Crystal & Space group & Method & E(lowest collinear) − E(spin spiral) [meV per magnetic atom] & Spin rotation per unit length along the spiral propagation direction [° per nm] & Modulation period of the spiral spin structure [Å] & Spin-spiral turn angle between the closest neighbors that turn, measured from collinear alignment [°] \\
\hline
Ba6Ni3ScHfRuO18 & R3m & r2SCAN+U & 3.2 & 210 & 17 & 60 \\